DFT results

Formula & Space group & Theory & Formation energy ΔEcp relative to the most competing phases [meV atom⁻¹] & DOS at the Fermi level [per eV per atom] \\
\hline
BaMg2Si2 & I4/mmm & r²SCAN & -9 & 0.15 \\